We ran WC on HfNbF6 (Fm-3m, #225) and found that its atomic volume is 17.6 Å³ per atom. When Zr12InSn3 (P4/mmm) is calculated with r²SCAN, the atomic volume is 22.3 Å³ per atom. We ran r2SCAN+U on CuMnSbO6 (P42nm, #102) and found that its atomic volume is 10.2 Å³ per atom. We ran r²SCAN on Cd3SnS4 (P4/mmm, #123) and found that its atomic volume is 21.3 Å³ per atom.